According to self-consistent phonons (a learned potential corrected by r2SCAN+rVV10, on DFT's structure as the potential relaxed it when warm), MgCdI4 (No. 164) (temperature: 300) has a F_vib(300 K, SCPH, r2SCAN-corrected MLIP) of -68.2 meV/atom, a vibrational entropy at 300 K by SCPH in a potential corrected to r2SCAN of 284.4 J/(mol K), an onset temperature of phonon stability (SCPH, ML potential corrected to r²SCAN) of 0.0 K and a lattice anharmonicity σ at 300 K (SCPH with an r²SCAN-corrected force field, zero-point effects omitted) of 0.34.